Q: What does r2SCAN meta-GGA give for orthorhombic Al2GaSc2 [Amm2, no. 38]?
A: The 450 nm reflectance is 49 %, the 550 nm reflectance is 51 %, the 633 nm reflectance is 53 % and the 650 nm reflectance is 53 %.

Task: estimate the r2SCAN+rVV10 result for tetragonal Au2KRb4Br3 [P4/mmm, no. 123].
Answer: magnetization M 0.00 μ_B/atom

Q: What does r2SCAN meta-GGA give for the (100) surface of Ni4Sn [Imma]?
A: The surface energy σ is 1.79 J m⁻².

Task: estimate the r2SCAN meta-GGA result for monoclinic AlCu2Sc8 [C2/m, no. 12].
Answer: mean net atomic charge of Cu from Bader analysis -1.65 e and mean net atomic charge of Al from Bader analysis -2.32 e

Task: estimate the r2SCAN meta-GGA result for orthorhombic AlLiB14 [Imma, no. 74].
Answer: average ħω_LO 28 meV

Task: estimate the DFT-LDA result for trigonal HfTe2 [P-3m1, no. 164].
Answer: mean density of states in a window of roughly ±0.4 eV centred on E_F 0.323 states/eV per atom

Q: What does r2SCAN meta-GGA give for NiZn2In [Cmcm]?
A: The number of electrons in occupied 3d states per Ni atom is 9.0, the nickel 3d band centre (filled states only, Fermi level at zero) is -1.87 eV, the number of electrons in occupied 3d states per Zn atom is 10, the zinc 3d band centre (filled states only, Fermi level at zero) is -7.48 eV, the number of electrons in occupied 5s states per In atom is 1.5 and the indium 5s band centre (filled states only, Fermi level at zero) is -5.81 eV.

In experiments on Ca2GeO4 (cunyite, Pnma), the thermal conductivity is 3 W/(m K) (298 K, Cr4+-doped laser crystal).
Task: estimate the r2SCAN meta-GGA result for Ca2GeO4 [Fddd] (at 300 K).
Answer: a-axis phonon thermal conductivity κ_ph 6.0 W/(m·K), lattice thermal conductivity κ_l in the b direction 7.6 W/(m·K) and κ_L along c 8.0 W/(m·K)